Simulation summary

Q: What does PBEsol+SOC give for PuB12 [Fm-3m] (remark: other calculations of this phase find no net moment)?
A: The magnetic moment is 3.69 μB per formula unit.

Task: estimate the r2SCAN result for KCo2Se2 [I4/mmm] (remark: the magnetic order is undecided).
Answer: magnetic moment 0.00 μB per formula unit